Calculated properties

crystal; space group; system; theory; result
TiTaSi; I4/mmm; double counting: fixed, bands: r2scan, kelvin: 600; r²SCAN+DMFT at 600 K with a fixed double counting; magnetic-ion PDOS normalized to the total DOS at the poorer DMFT gap edge (0 when the gap is absent or determined by a wide band) 0.00 %
monoclinic K2Mg3O4; C2/c; -; r²SCAN; "energy above hull (E_hull) 40 meV/atom; cohesive energy 4.36 eV/atom; crystallographic density Dx 2.69 g/cm3"
triclinic Pb(AsF6)F; P-1; -; r²SCAN+rVV10; "single-crystal elastic constant C11 89.8 GPa; single-crystal elastic constant C12 23.7 GPa; single-crystal elastic constant C13 17.0 GPa; single-crystal elastic constant C22 84.0 GPa; single-crystal elastic constant C23 32.3 GPa; single-crystal elastic constant C33 60.8 GPa"
Pb3Ga10GeO20; C2/m; -; r²SCAN; single-crystal elastic constant C46 -0.4 GPa
Y2AsN; P4/mmm; -; HISS; frequency of the lowest Γ-point optical mode (negative values denote imaginary frequencies) -195.4 cm⁻¹
V3W2O12; Pbcn; -; r²SCAN+U; "shortest V–O bond length 1.72 angstrom; shortest W–O bond length 1.89 angstrom"
hexagonal RbLuO2; P63/mmc; -; r²SCAN+U ΔSCF, scaled to measurement; estimated energy of the first Ce³⁺ 4f–5d absorption band 2.26 eV
tetragonal CdCoFeF6; P42nm; -; r²SCAN+U; "μ_Co -2.64 Bohr magnetons; μ_Fe 3.48 Bohr magnetons"